Computed values

ZrPt6Zn (P4/mmm, No. 123) was studied in r²SCAN, where its elastic stiffness constant C11 equals 326 GPa, its elastic stiffness constant C12 equals 185 GPa, its elastic stiffness constant C13 equals 196 GPa, its elastic stiffness constant C33 equals 320 GPa, its elastic stiffness constant C44 equals 111 GPa and its elastic stiffness constant C66 equals 100 GPa.
SrLaRhO4 (I4mm) was studied in r²SCAN, where its elastic stiffness constant C11 equals 327 GPa, its elastic stiffness constant C12 equals 45.4 GPa, its elastic stiffness constant C13 equals 92.6 GPa, its elastic stiffness constant C33 equals 301 GPa, its elastic stiffness constant C44 equals 55.8 GPa and its elastic stiffness constant C66 equals 32.9 GPa.
Hf2InN (R3m, No. 160) was studied in r²SCAN, where its elastic stiffness constant C11 equals 293 GPa, its elastic stiffness constant C12 equals 69.6 GPa, its elastic stiffness constant C13 equals 101 GPa, its elastic stiffness constant C33 equals 257 GPa, its elastic stiffness constant C44 equals 97.5 GPa and its elastic stiffness constant C14 equals -7.4 GPa.
SrFeF4 (C2/c, No. 15) was studied in r2SCAN+U, where its elastic stiffness constant C44 equals 32.8 GPa, its elastic stiffness constant C55 equals 30.1 GPa, its elastic stiffness constant C66 equals 30.5 GPa, its elastic stiffness constant C15 equals -2.4 GPa, its elastic stiffness constant C25 equals -0.2 GPa and its elastic stiffness constant C35 equals -6.8 GPa.
C12H8FeN10 (C2/m) was studied in r2SCAN+rVV10, where its elastic stiffness constant C11 equals 24.8 GPa, its elastic stiffness constant C12 equals 7.3 GPa, its elastic stiffness constant C13 equals 15.2 GPa, its elastic stiffness constant C22 equals 58.6 GPa, its elastic stiffness constant C23 equals 17.9 GPa and its elastic stiffness constant C33 equals 40.0 GPa.
LaY3V4O16 (C222) was studied in r²SCAN, where its elastic stiffness constant C11 equals 309 GPa, its elastic stiffness constant C12 equals 84.2 GPa, its elastic stiffness constant C13 equals 85.3 GPa, its elastic stiffness constant C22 equals 153 GPa, its elastic stiffness constant C23 equals 127 GPa and its elastic stiffness constant C33 equals 156 GPa.
β-UO2(SO4) (P2_1/c, No. 14) was studied in r²SCAN, where its elastic stiffness constant C46 equals 5.0 GPa.
AuSn2 (Pbca) was studied in r²SCAN, where its elastic stiffness constant C44 equals 17.0 GPa, its elastic stiffness constant C55 equals 23.5 GPa and its elastic stiffness constant C66 equals 23.9 GPa.
Within r²SCAN, CaAsP (Pm) is found to have an elastic stiffness constant C46 of 2.4 GPa.
CaMg5Sb4 (P-3m1, No. 164) was studied in r2SCAN+rVV10, where its elastic stiffness constant C11 equals 83.7 GPa, its elastic stiffness constant C12 equals 37.5 GPa, its elastic stiffness constant C13 equals 22.7 GPa, its elastic stiffness constant C33 equals 82.1 GPa, its elastic stiffness constant C44 equals 21.3 GPa and its elastic stiffness constant C14 equals -4.3 GPa.
YCBr (C2/m, No. 12) was studied in r2SCAN+rVV10, where its elastic stiffness constant C46 equals -4.3 GPa.
VF4 (Pmna) was studied in r2SCAN+U+rVV10, where its elastic stiffness constant C44 equals 10.9 GPa, its elastic stiffness constant C55 equals 75.0 GPa and its elastic stiffness constant C66 equals 4.2 GPa.
Within r²SCAN, UGe2 (Cmmm, No. 65) is found to have an elastic stiffness constant C44 of 75.2 GPa, an elastic stiffness constant C55 of 77.6 GPa and an elastic stiffness constant C66 of 68.1 GPa.
Ca6TeSe5 (C2/m, No. 12) was studied in r2SCAN+rVV10, where its elastic stiffness constant C46 equals 10.1 GPa.
Ni2V2O7 (C2/m, No. 12) was studied in r2SCAN+U, where its elastic stiffness constant C46 equals 3.1 GPa.
Within r²SCAN, CaSe2O5 (Pbca, No. 61) is found to have an elastic stiffness constant C11 of 46.0 GPa, an elastic stiffness constant C12 of 13.6 GPa, an elastic stiffness constant C13 of 24.2 GPa, an elastic stiffness constant C22 of 68.1 GPa, an elastic stiffness constant C23 of 26.4 GPa and an elastic stiffness constant C33 of 70.1 GPa.